| Crystal | Space group | Method | Absorption cross section per particle volume (C<sub>abs</sub>/V) for a small sphere immersed in water, 400 to 700 nm [μm²/μm³] | Absorption cross section per particle volume (C<sub>abs</sub>/V) for a small sphere immersed in water, 700 to 1350 nm [μm²/μm³] |
|---|---|---|---|---|
| rhombohedral Pd<sub>2</sub>CuAu | R-3m, rhombohedral | DFT (r2SCAN) | 19 | 4.3 |
| tetragonal Y<sub>2</sub>HfAg | P4/mmm, tetragonal | DFT (r2SCAN) | 21 | 4.5 |
| cubic HfV<sub>4</sub>In | F-43m, cubic | DFT (r2SCAN) | 13 | 4.1 |
| monoclinic AgMo<sub>6</sub>Se<sub>6</sub> | C2/m, monoclinic | r²SCAN+rVV10 | 5.9 | 1.3 |
| orthorhombic Zr<sub>6</sub>WRh<sub>5</sub> | Immm, orthorhombic | DFT (r2SCAN) | 14 | 5.1 |
| orthorhombic Sc<sub>2</sub>RhPdAl<sub>4</sub> | Amm2, orthorhombic | DFT (r2SCAN) | 19 | 5.8 |
| tetragonal Y<sub>4</sub>BSeS<sub>2</sub> | I-4m2, tetragonal | DFT (r2SCAN) | 22 | 11 |
| tetragonal gadolinium disilicide | I4<sub>1</sub>/amd, tetragonal | DFT (r2SCAN) | 17 | 4.1 |
| hexagonal ScTaN<sub>2</sub> | P6<sub>3</sub>/mmc, hexagonal | DFT (r2SCAN) | 10 | 1.7 |
| orthorhombic Ti<sub>3</sub>Mo<sub>3</sub>B<sub>4</sub> | Amm2, orthorhombic | DFT (r2SCAN) | 11 | 4.1 |
| MgGa2P2 | P63/mmc | DFT (r2SCAN) | 2.5 | 0.18 |
| tetragonal Y<sub>2</sub>Ni<sub>2</sub>Sb | P4/mbm, tetragonal | DFT (r2SCAN) | 17 | 4.9 |